Formula  Symmetry  Functional  Remark  Result
V2Tl8O9  P-3  r²SCAN+rVV10  -  cell volume 418.9 Å³; number of formula units Z 1; volume per atom 22.05 Å³
Al4PtCo3  Pmmm  SevenNet-0 (machine-learned potential)  doubtful: it relaxed to a cell whose proportions differ from the given one's by over 8%  volume of the conventional unit cell 99.37 Å³; number of atoms in the cell 8
AlLaH6  R-3m  MACE-MPA-0+D3(BJ) (machine-learned potential)  -  conventional cell volume (hexagonal axes) 226.7 Å³; number of formula units Z 3
TiNb2WCo2  I4mm  SevenNet-0 (machine-learned potential)  -  volume of the unit cell (24 atoms) 361.9 Å³; volume per atom 15.08 Å³
Al3NiZr2  P6_3/mmc  r²SCAN  -  unit cell volume (12 atoms) 198.6 Å³
SnSTe  I212121  r²SCAN  -  unit cell volume (12 atoms) 422.3 Å³
H2CdO2  P-3m1  PBE+D3(BJ)  -  unit cell volume 49.68 Å³; number of formula units Z 1; volume per atom 9.937 Å³
CrTa2ZrC4  R3m  GGA-PBEsol  -  unit cell volume (hexagonal axes) 257.7 Å³; number of atoms in the cell 24
Zr5HfC6  C2/m  revTPSS  -  conventional cell volume (24 atoms) 308.4 Å³; volume per atom 12.85 Å³
SbVC2  P63mc  PBE+D3(BJ)  -  volume of the unit cell 128.0 Å³; number of atoms in the cell 8
Sr3Ba  P2/m  r²SCAN  -  unit cell volume 236.7 Å³; number of formula units Z 1
vanadium dioxide(M)  -  GGA-PBE  -  volume of the unit cell 119.4 Å³; number of formula units Z 4
ZrNbAl6  Cmmm  r²SCAN  -  volume of the unit cell 265.0 Å³; number of formula units Z 2; volume per atom 16.56 Å³
Al5P3Sb2  R3m  r²SCAN+SOC  -  volume of the conventional unit cell (hexagonal axes) 715.9 Å³; number of formula units Z 3
Th3P4-type Nd3Te4  -  r²SCAN0  -  volume of the conventional unit cell (Z = 4) 864.1 Å³; volume per atom 30.86 Å³
VRbBr6  F-43m  vdW-DF-cx  -  unit cell volume 1005 Å³; number of atoms in the cell 32